Calculated properties

formula  symmetry  method  result
NiCuAuIn  F-43m, #216  DFT-r2SCAN  unit cell volume (16 atoms) 236.3 Å³
PbGeSi  C2  DFT-PBEsol  conventional cell volume 318.2 Å³; number of atoms in the cell 12; volume per atom 26.52 Å³
BeH2  I-42d  PET-OMAD-S+D3(BJ) (machine-learned potential)  unit cell volume 85.13 Å³; number of formula units Z 4
SrCaMgAl7  P-4m2  PET-OMat-S (machine-learned potential)  conventional cell volume (Z = 2) 448.5 Å³
Ti2NbSi2  P4/mbm, #127  SCAN  unit cell volume (Z = 2) 153.0 Å³; volume per atom 15.30 Å³
HgNbO3  C2/m, #12  DFT-HSE06  unit-cell volume (20 atoms) 361.4 Å³
Ta3S2  I4/mmm  r²SCAN+rVV10  cell volume (Z = 2) 173.1 Å³
La2Y2Hf3  Amm2  DFT-PBEsol  unit cell volume 754.8 Å³; number of formula units Z 4
LaPdPb  P-62m, #189  r²SCAN+rVV10  unit cell volume (9 atoms) 221.6 Å³; volume per atom 24.63 Å³
MoO2(TeO3)  P2_1/m, #11  r²SCAN+rVV10  volume of the unit cell (14 atoms) 202.2 Å³
NiRhIn2  Fm-3m  r²SCAN+rVV10  cell volume V 251.4 Å³; number of formula units Z 4; volume per atom 15.71 Å³
BeB5P3  P3m1  DFT-PBE  unit cell volume (Z = 1) 91.17 Å³
Cu4Zn  I4/mmm  optB86b-vdW  volume of the unit cell (10 atoms) 120.7 Å³
TiHfC2  R3m, #160  DFT-PBE  conventional cell volume (hexagonal axes) 176.5 Å³; number of formula units Z 3; volume per atom 14.70 Å³
Ir2PtAl2Co  I4/mmm, #139  DFT-PBEsol  cell volume V 321.0 Å³; number of formula units Z 4
lithium metaantimonate  R-3, #148  DFT-PBE  unit cell volume (hexagonal axes, Z = 6) 357.6 Å³